{"compound": "monoclinic K3LiCe2S6", "space_group": "No. 12", "method": "r2SCAN+rVV10", "energy above the convex hull [meV per atom]": 15, "cohesive energy Ec [eV per atom]": 4.45, "density [g/cm3]": 3.20}
{"compound": "La4GeSb", "space_group": "P21/m", "method": "SevenNet-l3i5 (machine-learned potential)", "remark": "doubtful: it relaxed to a cell whose proportions differ from the given one's by over 8%", "ΔEf [eV per atom]": -0.77}
{"compound": "rhombohedral NiGe(BO3)2", "space_group": "No. 148", "system": "at T = 300 K", "method": "r2SCAN+U", "50% thermal conductivity accumulation frequency at 100 nm grain size [cm^-1]": 142, "90% thermal conductivity accumulation frequency at 100 nm grain size [cm^-1]": 307}
{"compound": "tetragonal Zr4RuIr3", "space_group": "No. 139", "method": "r²SCAN", "λ_dip (reflectance) [nm]": 440, "reflectance R(λ_dip) [%]": 44}
{"compound": "monoclinic CsAuPSeS2", "space_group": "No. 12", "system": "at T = 600 K", "method": "r2SCAN+rVV10", "median mean free path (MFP) of heat-conducting phonons [nm]": 9.1, "median group velocity of heat-carrying phonons [km s⁻¹]": 1.5, "median lifetime of heat-carrying phonons [ps]": 5.3}
{"compound": "orthorhombic La2NiO3F2", "space_group": "No. 66", "method": "r2SCAN+U", "⟨q_Bader⟩(La) [e]": 2.17, "⟨q_Bader⟩(Ni) [e]": 1.32, "⟨q_Bader⟩(O) [e]": -1.33, "⟨q_Bader⟩(F) [e]": -0.83}
{"compound": "orthorhombic Hf3CuC", "space_group": "No. 63", "method": "PBEsol", "ΘD (elastic) [K]": 337.4}
{"compound": "tetragonal Sr4Zr3O10", "space_group": "No. 139", "method": "r²SCAN", "nearest-neighbour bond length d(Zr–O) [Å]": 2.07, "nearest-neighbour bond length d(Sr–O) [Å]": 2.40}
{"compound": "tetragonal MgIr4Ga3", "space_group": "No. 123", "method": "r²SCAN", "Fermi-level density of states [per eV per atom]": 0.14}
{"compound": "Si0.7Zn0.3O1.7 on 3C-SiC", "method": "dielectric-dependent PBE0", "remark": "a learned potential made the glass; this method failed its lab check", "theoretical energy gap of the insulator [eV]": 7.600}
{"compound": "orthorhombic K3TaPo2Se2", "space_group": "No. 42", "method": "r2SCAN+rVV10", "energy above the convex hull [meV per atom]": 38, "cohesive energy Ec [eV per atom]": 3.67, "density [g/cm3]": 4.98, "spin-orbit-corrected formation energy per atom [eV per atom]": -0.953}
{"compound": "monoclinic Ba2CuSb2", "space_group": "No. 12", "method": "r2SCAN+rVV10", "Fermi-level density of states [per eV per atom]": 0.055}
{"compound": "orthorhombic Ir4ZnSn7", "space_group": "No. 71", "system": "dopants close together", "method": "vdW-DF3-opt1", "density of states within about 0.4 eV of the Fermi energy [states/eV per atom]": 0.515}
{"compound": "Ni2Sc2O7", "space_group": "Fd-3m", "system": "interstitial Sc, in equilibrium with the phases into which the crystal would decompose", "method": "r2SCAN with HSE06 band edges", "energy of formation for net charge +2 with the electron chemical potential at the VBM [eV]": 2.50}
{"compound": "trigonal Hg2Zn4S3Se3", "space_group": "No. 156", "system": "[0001] axis strained uniaxially by +1%", "method": "r²SCAN", "ΔE vs. the undeformed cell [meV per atom]": 0.688, "stress along the uniaxial loading direction (positive for tension) [GPa]": 0.954}
{"compound": "Fm-3m SrF2(110) deposited on P42/mnm SnO2(110), fit 2", "method": "r2SCAN+rVV10 with HSE06 band edges", "valence band lineup (SrF2 measured from SnO2) [eV]": -1.95, "conduction band lineup (SrF2 measured from SnO2) [eV]": 4.27}
{"compound": "tetragonal SnS (100) surface", "space_group": "No. 129", "system": "10.4 Å thick", "method": "PBEsol", "mean nearest-neighbour distance [Å]": 2.585, "geometric slab thickness excluding atomic radii [Å]": 8.075, "shortest interatomic contact [Å]": 2.459}
{"compound": "monoclinic K2MnCr2Se6", "space_group": "No. 12", "method": "r2SCAN+rVV10", "net magnetic moment μ [μ_B/atom]": 0.82}
{"compound": "orthorhombic CsAlO2", "space_group": "No. 64", "method": "r2SCAN0", "net magnetic moment μ [μ_B/atom]": 0.00}
{"compound": "ScHCl", "space_group": "R-3m", "system": "Lu substituting for Sc, 1 in 8", "method": "SG4", "density of states within about 0.4 eV of the Fermi energy [states/eV per atom]": 0.238}
{"compound": "PbTa3(PO4)6", "space_group": "R3", "method": "r²SCAN", "effective DOS Nv (T = 300 K) [cm⁻³]": 4.9e+20, "energy separation to the next valence band of the same spin [eV]": 1.90, "absolute energy difference between the majority- and minority-spin VBMs [eV]": 1.86}
{"compound": "orthorhombic CaBi2O(BO3)2", "space_group": "No. 62", "method": "r2SCAN and r2SCAN+rVV10", "total (electronic + ionic) dielectric constant": 19.3}
{"compound": "orthorhombic InSbO4", "space_group": "No. 65", "system": "at T = 600 K", "method": "r²SCAN", "κ_lat (a axis) [W/m·K]": 16, "phonon thermal conductivity along b [W/m·K]": 7.8, "κL along c [W/m·K]": 20}
{"compound": "rhombohedral Nb2Ru3Sn2", "space_group": "No. 160", "method": "r²SCAN", "theoretical energy band gap [eV]": 0.27}
{"compound": "monoclinic HfO2", "space_group": "No. 14", "system": "defect pair of substitutional La on the Hf site and a missing O atom", "method": "HSE06", "(+/2+) double donor level above the valence band [eV]": 0.16, "(+/2+) double donor level below the conduction band [eV]": 5.53, "(0/+) donor level above the valence band [eV]": 3.94, "(0/+) donor level below the conduction band [eV]": 1.75, "(−/0) acceptor level above the valence band [eV]": 4.59, "(−/0) acceptor level below the conduction band [eV]": 1.10}
{"compound": "Cs2Au2HfSe4", "space_group": "C222", "method": "PBEsol", "transverse sound velocity vt of the polycrystalline aggregate [km s⁻¹]": 1.500, "ΘD (elastic) [K]": 160.4}
{"compound": "GaAs", "system": "electron carriers", "method": "r2SCAN with spin–orbit coupling", "highest power factor normalised by the relaxation time at 300 K [×10¹⁰ W/(m K² s)]": 11, "highest power factor normalised by the relaxation time at 600 K [×10¹⁰ W/(m K² s)]": 36, "highest power factor normalised by the relaxation time at 900 K [×10¹⁰ W/(m K² s)]": 71}
{"compound": "trigonal LiMgAlH6", "space_group": "No. 150", "system": "at T = 600 K", "method": "r²SCAN", "grain-interior phonon thermal conductivity parallel to a at 100 nm grain size [W/m·K]": 3.7, "lattice thermal conductivity κL of an individual 100 nm crystallite along the b axis [W/m·K]": 3.7, "κL along c in a single 100 nm grain [W/m·K]": 4.2}
{"compound": "tetragonal Be2GeSiN4", "space_group": "No. 82", "system": "temperature: 300, grain: 1000", "method": "Boltzmann equation in the hybrid HSE06", "average κL at 300 K (HSE06, BTE) [W/m·K]": 100.66, "lowest principal lattice thermal conductivity (LTC) at 300 K from an HSE06 phonon BTE calculation [W/m·K]": 94.34, "ratio of maximum to minimum directional lattice thermal conductivity at 300 K from the Boltzmann transport equation with HSE06": 1.20, "HSE06-BTE average phonon linewidth normalized by frequency at 300 K [%]": 0.18, "ratio of coherences' conductivity κC to total lattice thermal conductivity at 300 K (Boltzmann equation, HSE06) [%]": 0.08, "κl,avg (grain size 1000 nm, 300 K, BTE/HSE06) [W/m·K]": 67.99}
{"compound": "trigonal AcUHfO6", "space_group": "No. 163", "method": "r2SCAN+U shifted to the HSE06 gap", "ordinary index no at 589 nm (E ⊥ c)": 2.03, "refractive index at 589 nm for light polarized along c": 1.90}
{"compound": "hexagonal Ti3Si2", "space_group": "No. 186", "method": "LDA", "ΔEf [eV per atom]": -0.82}
{"compound": "CoAl", "space_group": "P213", "measured": "CoAl (Pm-3m): density 6.07 g/cm³ (pycnometric)", "method": "r²SCAN", "cell parameter a [Å]": 4.548, "density [g/cm3]": 6.065, "mean nearest-neighbour distance [Å]": 2.356, "average distance between Al and its 13 nearest neighbours [Å]": 2.612}